Simulation summary

r2SCAN+rVV10 predicts that Cs2PtSeTe (space group Imm2) has a Vzz(Se) of -22.4 ×10²¹ V/m² and an EFG asymmetry (Se) of 0.41.